Simulation summary

## MgAlCrS4 in Imma
HSE06 hybrid DFT results
theoretical smallest direct gap: 3.02 eV

## Ti2Ta6W in P-3m1
r2SCAN meta-GGA results
DOS(EF): 1.16 per eV per atom

## Ti3C2As in P6_3/mmc
HSE06 hybrid DFT results
density of states N(E) averaged over approximately EF ± 0.4 eV: 0.350 states/eV per atom

## Ti3TaMo8 in Immm
r2SCAN meta-GGA results
Bader volume averaged over Ti sites: 10.4 Å3
Bader volume averaged over Ta sites: 16.4 Å3
Bader volume averaged over Mo sites: 17.8 Å3